compound; space group; functional; remark; result
Zr2TiS6; C2/m; HSE06+D3; -; "unit cell volume 395.8 Å³; number of atoms in the cell 18"
Sc3RhCo2Ge3; Amm2; DFT-PBEsol; -; "volume of the unit cell (Z = 2) 272.3 Å³; volume per atom 15.13 Å³"
orthorhombic palladium diselenide; Pbca; AM05; -; "unit cell volume 270.1 Å³; number of atoms in the cell 12"
Cu3Al; I4/mmm; HISS; -; "volume of the unit cell 99.04 Å³; number of formula units Z 2"
Ba2SrCl6; Immm; DFT-HSE06; -; "cell volume (18 atoms) 568.4 Å³; volume per atom 31.58 Å³"
CsLiZrF6; P6322; DFT-r2SCAN; -; unit cell volume (Z = 2) 335.0 Å³
Cu2AuIn4; C2/m; DFT-r2SCAN; -; "cell volume 288.1 Å³; number of formula units Z 2"
K3Ce3MnS8; R-3m; r2SCAN+rVV10; -; cell volume V (hexagonal axes, Z = 3) 1236 Å³
Ta2IrAl3; P63/mmc; DFT-HSE06; -; "unit-cell volume 182.5 Å³; number of formula units Z 2"
Y2Cr2C3; C2/m; DFT-r2SCAN; -; "unit-cell volume (Z = 2) 188.9 Å³; volume per atom 13.49 Å³"
niobium phosphide; I41md; DFT-PBE; -; "unit cell volume (Z = 4) 127.8 Å³; volume per atom 15.97 Å³"
CdAl2SeTe3; P1; PET-OMat-S+D3(BJ) (machine-learned potential); -; "conventional cell volume (7 atoms) 210.7 Å³; volume per atom 30.10 Å³"
Au5In2Sb2; P-3m1; DFT-PBEsol; -; "cell volume 197.2 Å³; number of atoms in the cell 9; volume per atom 21.91 Å³"
Mg2H2O3; P-3m1; r2SCAN+D3(BJ); -; "unit-cell volume 58.18 Å³; number of atoms in the cell 7"
LuAlO3; Imma; DFT-PBEsol; -; "conventional cell volume (20 atoms) 198.6 Å³; volume per atom 9.930 Å³"
YTeCl; P4/nmm; vdW-DF-cx; -; "unit cell volume (Z = 2) 147.5 Å³; volume per atom 24.58 Å³"
LiCu3VTe4; P-43m; DFT-r2SCAN; -; "cell volume 224.0 Å³; number of formula units Z 1"
SrWF6; P312; vdW-DF-cx; -; "cell volume 133.0 Å³; number of atoms in the cell 8; volume per atom 16.63 Å³"
ZnSc2Ni; P4/mmm; DFT-r2SCAN; -; "volume of the conventional unit cell 68.41 Å³; number of formula units Z 1"
anticotunnite lithia; -; PET-OMAD-S (machine-learned potential); -; "unit-cell volume 91.16 Å³; number of formula units Z 4"
β-quartz germanium oxide; P6222; DFT-PBEsol; doubtful; "unit cell volume 147.8 Å³; number of atoms in the cell 9"
crednerite (CuMnO2); -; DFT-r2SCAN; -; "cell volume (Z = 2) 91.60 Å³; volume per atom 11.45 Å³"
yttrium disilicide; P6/mmm; DFT-PBEsol; -; unit cell volume (3 atoms) 55.80 Å³
Ba2ZrTiO6; Fm-3m; DFT (LDA); -; unit cell volume (40 atoms) 528.2 Å³